With r²SCAN, we obtain for Ba3MgH8 (P63mc) a hole mass (in the ab plane) of 1.7 m_e and a hole mass (along c) of 1.3 m_e.

Calculations on cubic ZrCo₃B (Pm3̄m) with GGA-PBEsol yield a bulk modulus of 230 GPa.

With PET-OMat-S (machine-learned potential), we obtain for Ti2GaC (R3m) a formation energy of -0.76 eV/atom.

Calculations on monoclinic Ba₂PdIn₂ (C2/m) with r²SCAN yield an absorption of a small sphere in water (400 to 700 nm) of 27 μm²/μm³ and an absorption of a small sphere in water (700 to 1350 nm) of 7.2 μm²/μm³.

With r²SCAN shifted to the HSE06 gap, we obtain for triclinic Ca₂MgAl₂Si₃O₁₂ (P1̄) a refractive index at 589 nm (at 45° from c) of 1.67, a refractive index at 589 nm (at 48° from a) of 1.69 and a refractive index at 589 nm (at 46° from c) of 1.70.

With r²SCAN, we obtain for orthorhombic NbNiRhIr (Pmmm) a unscreened plasma energy of free electrons of 4.32 eV, a least unscreened plasma energy over polarisations of 3.88 eV, a lowest plasmon of 9.26 eV, a sunlight absorbed by an opaque piece of 37 %, a daylight through a 10 nm film of 8 % and a width of hyperbolic range of 0.00 eV.

With GGA-PBEsol, we obtain for tetragonal LuGaAl₂O₆ (P4/mmm) a calculated band gap of 0.00 eV.

Calculations on P63/mmc Ru(10-10) on Pm-3m Mg3NF3(100) with r²SCAN+rVV10 yield a shortest distance across of 2.22 Å and an interface dipole of 1.76 eV.